Calculated properties

Q: What does r²SCAN give for Al1 Ir1 O6 Ru1 in P-31c, no. 163?
A: The ρ × λ (worst axis) is 33.1 ×10⁻¹⁶ Ω m² and the degree of transport spin polarisation is 33 %.

Task: estimate the r²SCAN result for HfZrCo4 in F-43m.
Answer: magnetic moment at the Hf site -0.29 μ_B, magnetic moment at the Zr site -0.34 μ_B and magnetic moment at the Co site 1.36 μ_B

Q: What does r²SCAN give for Au1 Hf4 N2 P1 in P-6m2, no. 187?
A: The plasma frequency ω<sub>p</sub> is 3.44 eV, the RMS Fermi velocity is 5.07 ×10⁵ m/s, the bulk resistivity × electron mean free path is 22.5 ×10⁻¹⁶ Ω m², the smallest principal plasma frequency is 2.04 eV, the largest intraband plasma frequency is 3.96 eV and the ρ<sub>0λ</sub> along the best axis is 17.8 ×10⁻¹⁶ Ω m².

Q: What does r²SCAN give for Hg2Zn2OF6 in Fd-3m?
A: The distance to the convex hull is 0.0 meV/atom, the cohesive energy is 3.06 eV/atom, the density ρ is 7.76 g/cc and the formation energy E<sub>f</sub> calculated with spin–orbit coupling (SOC) is -1.959 eV/atom.

Q: What does r²SCAN give for dysprosium arsenide in Fm-3m, no. 225?
A: The F<sub>vib</sub>(50 K) is 25 meV/atom, the F<sub>vib</sub>(100 K) is 20 meV/atom, the F<sub>vib</sub>(200 K) is -3 meV/atom, the F<sub>vib</sub>(298 K) is -36 meV/atom, the F<sub>vib</sub>(600 K) is -184 meV/atom and the F<sub>vib</sub>(1000 K) is -440 meV/atom.

Task: estimate the r²SCAN result for RhPd2 in Immm.
Answer: optical absorption per unit volume of a small spherical particle in water between 400 and 700 nm 11 μm²/μm³ and optical absorption per unit volume of a small spherical particle in water between 700 and 1350 nm 2.4 μm²/μm³

Task: estimate the r²SCAN result for an As1 Ho1 O1 Ru1(001) slab in P4/nmm, no. 129.
Answer: surface energy 1.22 J/m2

Task: estimate the r²SCAN result for Cr1 O3 Zn1 in R-3, no. 148.
Answer: E<sub>f</sub> -1.90 eV/atom